Simulation summary

r²SCAN predicts that a statistically disordered mixed crystal of Cd0.233Sr0.767CN2 [R-3m] has an average Cd–N nearest-neighbor distance of 2.42 Å and an average Sr–N nearest-neighbor distance of 2.61 Å.